First-principles data

With r²SCAN+rVV10 shifted to the HSE06 gap, we obtain for calcium yttrium silver telluride (CaYAgTe₃) [P2₁/m] a calculated absorption edge offset above E_g of 0.72 eV, a direct optical absorption onset E_onset at 10 μm⁻¹ of 2.69 eV, an α_direct at λ = 589 nm of 1.6 per μm and an ideal solar cell efficiency for a 0.5 μm thick absorber with direct absorption only of 17.5 %. With r²SCAN+U shifted to the HSE06 gap, we obtain for Fe₄OF₇ [Cmc2₁] a calculated absorption edge offset above E_g of 0.38 eV, a direct optical absorption onset E_onset at 10 μm⁻¹ of 3.34 eV, an α_direct at λ = 589 nm of 0.00 per μm and an ideal solar cell efficiency for a 0.5 μm thick absorber with direct absorption only of 5.6 %.